| Crystal | Space group | Method | Result |
|---|---|---|---|
| ScRhCuSi2 | I-4m2 | BEEF-vdW | unit cell volume (Z = 2) 152.6 Å³ |
| Sr2ZrRuO6 | Pmna | PBE | unit cell volume 266.2 Å³; number of atoms in the cell 20 |